Compound & Symmetry & Theory & Magnetic moment per atom [μ_B/atom] \\
\hline
ZnSc3N2 & P63/mmc & DFT (r2SCAN) & 0.03 \\